First-principles data

* Ag₃Sn₂Ge₃P₆ [I4̄3m], O-for-P substitution (O_P), at the defect's most favorable μ limit: r2SCAN with HSE06 band edges formation energy (charge +1, Fermi level at VBM) 2.24 eV, formation energy (charge 0, Fermi level at VBM) 2.22 eV, formation energy (charge -1, Fermi level at VBM) 2.24 eV
* Li₃DySb₂ [P3̄m1], Dy antisite on the Li site (Dy_Li), 1a site at x = 0, y = 0, z = 0, growth conditions giving the lowest defect formation energy: r2SCAN with HSE06 band edges (remark: further charges may be stable) formation energy (charge +2, Fermi level at VBM) 0.49 eV, formation energy (charge +1, Fermi level at VBM) 0.59 eV, formation energy (charge 0, Fermi level at VBM) 0.71 eV
* Sr₂VN₃ [C2/c], Si-for-N substitution (Si_N), 8f site at (0.22, 0.34, 0.37), most favorable growth conditions for the defect: r2SCAN with HSE06 band edges formation energy (charge +3, Fermi level at VBM) -0.65 eV, formation energy (charge +2, Fermi level at VBM) 0.13 eV, formation energy (charge +1, Fermi level at VBM) 1.20 eV, formation energy (charge 0, Fermi level at VBM) 3.15 eV, formation energy (charge -1, Fermi level at VBM) 4.88 eV
* MoSeS (molybdenum sulfide selenide) [P3̄m1], H interstitial (Hᵢ), at the defect's most favorable μ limit: r2SCAN+rVV10 with HSE06 band edges (remark: further charges may be stable) formation energy (charge +1, Fermi level at VBM) 1.15 eV, formation energy (charge -1, Fermi level at VBM) 3.37 eV
* Mg2V2O7 [P-1], interstitial H, in the growth that favours it most: r2SCAN with HSE06 band edges (remark: further charges may be stable) formation energy (charge +1, Fermi level at VBM) -2.42 eV, formation energy (charge 0, Fermi level at VBM) 0.46 eV
* Ag₂BiSbSe₄ [Imma], F-for-Se substitution (F_Se), 8i site, fractional coordinates 0.24, 0.25, 0.0, growth regime where this defect forms most readily: r2SCAN with HSE06 band edges (remark: further charges may be stable) formation energy (charge +1, Fermi level at VBM) 0.55 eV, formation energy (charge -1, Fermi level at VBM) 1.81 eV
* Ca₂BiGaO₆ [P2₁/c], N-for-O substitution (N_O), position 4e, fractional coordinates 0.36, 0.21, 0.05, with the crystal's decomposition phases as atomic reservoirs: r2SCAN with HSE06 band edges formation energy (charge +2, Fermi level at VBM) 2.05 eV, formation energy (charge 0, Fermi level at VBM) 5.81 eV, formation energy (charge -1, Fermi level at VBM) 8.13 eV
* Cs₃B₆H₁₂Se₄Br [P6₃mc], Br antisite on the Se site (Br_Se), 2b site at (1/3, 2/3, 0.28), chemical potentials set by the host's decomposition phases: r2SCAN with HSE06 band edges formation energy (charge +1, Fermi level at VBM) 0.42 eV, formation energy (charge -1, Fermi level at VBM) 4.69 eV